formula, space group, case, method, remark, result, expt.
YTlSe2, P63/mmc, -, PBEsol, doubtful, mean electron mass 0.67 electron masses, -
zinc-blende InP, F-43m, Be on In's site next to C on P's site, HSE06, -, binding energy (positive if they attract) (Be_In(-1) + C_P(-1) + h⁺ → Be_In–C_P(-1)) -0.20 eV; binding energy (positive if they attract) (Be_In(-1) + C_P(-1) → Be_In–C_P(-2)) -0.63 eV, -
rhombohedral LaAlO3, R-3c, F on O's site next to N on O's site, PBE0, the host may rearrange around F_O–N_O(+2), binding energy (positive if they attract) (F_O(+1) + N_O(+1) → F_O–N_O(+2)) 0.07 eV, -
Ca3Pd4Ge4, I-43m, -, r2SCAN, -, reflectance (450 nm) 44 %; reflectance (550 nm) 53 %; reflectance (633 nm) 53 %; reflectance (650 nm) 53 %, -
Eu2Mg17, P6_3/mmc, -, r2SCAN, -, nearest neighbours (Mg–Mg) 3.00 Å; nearest neighbours (Eu–Mg) 3.59 Å, -
hafnium disulfide, R-3m, "substitutional N on the S site (N_S), Δμ at the growth limit of lowest defect ΔHf", r²SCAN+rVV10 with HSE06 band edges, -, formation energy with Fermi level at valence band top (charge +1) 2.21 eV; formation energy with Fermi level at valence band top (charge 0) 2.00 eV; formation energy with Fermi level at valence band top (charge -1) 2.03 eV, -
BeZn3Se3Te, R3m, -, PET-MAD-S 1.6 (machine-learned potential), -, lowest optical phonon at the zone centre (negative if imaginary) 43.62 cm⁻¹, -
LaO2, Fm-3m, -, HSE06, -, energy of formation -2.4 eV per atom, -
Fm-3m NaBr(110) on Pnma GdAlO3(100), -, -, r²SCAN+rVV10 with HSE06 band edges, 4f levels left out, valence offset (film less substrate) 0.74 eV; conduction offset (film less substrate) -0.75 eV, -
HfCuAl, P-62m, -, r2SCAN, -, nearest neighbours (Cu–Al) 2.50 Å; nearest neighbours (Hf–Cu) 2.73 Å, -
ZnPdScO4, C2/c, -, r2SCAN, -, electron density of states mass 0.66 m_e; effective density of conduction states at 300 K 1.4e+19 per cm³; distance to the next conduction band of its spin 0.43 eV; hole mass 3.3 m_e; hole density of states mass 6.3 m_e; effective density of valence states at 300 K 4e+20 per cm³, -
MgTi2CrIr2Al2, P-4m2, -, r2SCAN, -, "electrons per atom (filled shells, Ti 3d) 3.0; band centre from the Fermi level (filled shells, Ti 3d) -2.57 eV; electrons per atom (filled shells, Cr 3d) 5.2; band centre from the Fermi level (filled shells, Cr 3d) -2.23 eV; electrons per atom (filled shells, Ir 5d) 8.1; band centre from the Fermi level (filled shells, Ir 5d) -3.78 eV", -
MgMn3SeTe3, C2, -, r2SCAN, -, volume 30 Å³ per atom, -
Cu2HgSiSeS3, Cm, (001) face, r2SCAN, -, surface energy 0.3 J/m², -
La2Ir5B4, Fmmm, -, r2SCAN, -, mean Bader charge (La) 1.60 e; mean Bader charge (Ir) -0.65 e; mean Bader charge (B) 0.01 e, -
FeZn7, Fm-3m, -, r2SCAN, "metallic, and in good metals electrons carry most of the heat", bulk over shear modulus 2.60; longitudinal sound speed 4.42 km/s; transverse sound speed 2.23 km/s; mean sound speed 2.50 km/s; Debye temperature 312 K; minimum lattice thermal conductivity 0.87 W/(m K), -
TaRh2Pt3, Fddd, -, r2SCAN, -, nearest neighbours (Rh–Rh) 2.74 Å; nearest neighbours (Pt–Pt) 2.75 Å; nearest neighbours (Ta–Pt) 2.75 Å, -
BaSr4Ga2, Cmmm, -, r2SCAN, -, states at the Fermi level 0.71 per eV per atom, -
EuSc2O4, Fd-3m, -, r2SCAN, -, field gradient's asymmetry (O) 0.00; quadrupole coupling size (O) 1.54 MHz; highest NQR line (O) 0.462 MHz, -
α-magnesium orthosilicate, -, -, vdW-DF2, -, bulk modulus 116 GPa, "bulk modulus 129 GPa (olivine, adiabatic)"
Sc4TiS8, R-3m, -, r2SCAN, -, volume 21 Å³ per atom, -
β-gallium(III) oxide, -, N–Hf complex (N_O–Hf_Ga), HSE06, shallow levels aren't counted, highest stable charge 3 e; lowest stable charge 0 e, -
La2Pd6As3, P-62m, -, r2SCAN, -, nearest neighbours (Pd–As) 2.48 Å; nearest neighbours (La–Pd) 3.08 Å, -
CaScBi, I4/mmm, -, r²SCAN+rVV10, -, interband ε2 (3 eV) 14; interband ε2 (5 eV) 9.0, -
CaBiRhO6, P-31c, -, r2SCAN, -, nearest neighbours (Rh–O) 1.94 Å; nearest neighbours (Bi–O) 2.13 Å; nearest neighbours (Ca–O) 2.38 Å, -
ThGeO4, I41/amd, -, r²SCAN+rVV10, -, largest acousto-optic figure of merit for longitudinal sound 0.83 10⁻¹⁵ s³/kg; largest Brillouin figure n⁷p²/ρv 44.7 10⁻⁹ m² s/kg; change of the mean refractive index with pressure 0.06 10⁻³ per GPa; largest stress-optic coefficient 18.12 per TPa, -
CePrH2Cl4, P-6m2, -, r²SCAN+rVV10, -, volume 22 Å³ per atom, -
Fe2AlB2 MAB phase, -, "(111) face, outermost layer B, subsurface Fe", r2SCAN, -, moment within spheres of topmost atoms (Fe) 1.35 μB, -
C3F4, Pbcn, -, r²SCAN+rVV10, -, mean electron mass 0.68 electron masses, -
Ba2RhPd3Sn4, P-4m2, -, r2SCAN, -, plasma frequency 4.22 eV; rms Fermi velocity 5.35 ×10⁵ m/s; resistivity times mean free path 15.6 ×10⁻¹⁶ Ω m²; lowest plasma frequency 2.70 eV; highest plasma frequency 4.80 eV; resistivity times mean free path along best axis 12.0 ×10⁻¹⁶ Ω m², -
In2Al2AsP3, P3m1, -, LC-ωPBE, -, calculated band gap 6.1 eV, -
Sc8As3NS3, R-3m, -, r2SCAN, -, unscreened plasma energy of free electrons 2.72 eV; least unscreened plasma energy over polarisations 2.60 eV; lowest plasmon 17.89 eV; sunlight absorbed by an opaque piece 57 %; daylight through a 10 nm film 49 %; width of hyperbolic range 0.00 eV, -